DFT (LDA) gives MnPtSe4 [C2/m] a net magnetization of 0.40 μ_B/atom.

DFT (r2SCAN) predicts that Na₂AlRhO₄ [C2/m] has a net magnetization of 0.00 μ_B/atom.

DFT (r2SCAN) gives K₂HgSnSe₄ [I4̄2m] a net magnetization of 0.00 μ_B/atom.

r2SCAN+U+rVV10 predicts that Fr₃Fe₂Cl₉ [P6₃/mmc] has a net magnetization of 0.00 μ_B/atom.